DFT results

Crystal  Symmetry  Method  Result
NpCu4Al8  I4/mmm  DFT (r2SCAN)  volume of the conventional unit cell (Z = 2) 390.0 Å³
CsCl-type HoRh  -  vdW-DF3-opt2  volume of the conventional unit cell (Z = 1) 38.42 Å³
YInN2  R-3m  MACE-MPA-0 (machine-learned potential)  unit cell volume (hexagonal axes) 166.6 Å³; number of formula units Z 3
Sr4MgFe3O12  Im-3m  DFT (r2SCAN)  cell volume (Z = 2) 450.4 Å³
AuIn2GaO5  R3m  DFT (r2SCAN)  unit cell volume (hexagonal axes, 27 atoms) 349.4 Å³
PbCdSnS3  P3m1  DFT (r2SCAN)  conventional cell volume (6 atoms) 142.6 Å³
BiRhTe  P213  r2SCAN+rVV10  unit cell volume (Z = 4) 279.4 Å³
Zn5TeSe4  I-4m2  r2SCAN+rVV10  unit-cell volume 470.2 Å³; number of atoms in the cell 20; volume per atom 23.51 Å³
Ca4CuAu3  Pmm2  DFT (r2SCAN)  unit cell volume 199.2 Å³; number of atoms in the cell 8
Mg3HfTi2Ir3Ga3  Imm2  DFT (PBEsol)  volume of the conventional unit cell 364.1 Å³; number of atoms in the cell 24
BaPt5  P6/mmm  OFR2  cell volume 114.2 Å³; number of atoms in the cell 6; volume per atom 19.03 Å³
Gd2UO6  P-3m1  DFT (r2SCAN)  volume of the unit cell 118.5 Å³; number of formula units Z 1
KMgBe3F9  R3  r2SCAN0  volume of the unit cell (hexagonal axes, 42 atoms) 584.2 Å³
rock salt GeC  -  rev-vdW-DF2  unit-cell volume 84.03 Å³; number of formula units Z 4
Ta3Au  Cmmm  MS-B86bl  unit cell volume (Z = 2) 139.4 Å³
Zr2NbCo2  Immm  PET-OMat-S (machine-learned potential)  volume of the conventional unit cell (Z = 2) 171.4 Å³
monoclinic Se  P21/c  PET-OMat-S+D3(BJ) (machine-learned potential)  unit cell volume (32 atoms) 946.3 Å³
rock-salt ScN  Fm-3m  DFT (r2SCAN)  unit cell volume 91.73 Å³; number of formula units Z 4
Ni2RuWRe2O11F  P-1  DFT (r2SCAN)  cell volume 379.8 Å³; number of formula units Z 2
KIO3  R3c  DFT (r2SCAN)  unit-cell volume (hexagonal axes) 533.4 Å³; number of atoms in the cell 30; volume per atom 17.78 Å³
RbNa2BaH5  P4/mmm  DFT (r2SCAN)  cell volume V (9 atoms) 174.6 Å³
Cd3BeZnSeTe4  C222  DFT (r2SCAN)  unit-cell volume 1195 Å³; number of formula units Z 4; volume per atom 29.87 Å³
Y2Co3Al  R-3m  PET-OMat-S (machine-learned potential)  volume of the conventional unit cell (hexagonal axes) 288.5 Å³; number of atoms in the cell 18
Li2Na2SeTe  P4mm  LAK  unit-cell volume (6 atoms) 148.3 Å³; volume per atom 24.72 Å³